Simulation summary

LDA (VWN) gives NiPt6Ru (P4/mmm) (fixed RuIr6Ni cell) a computed bandgap energy of 0.00 eV.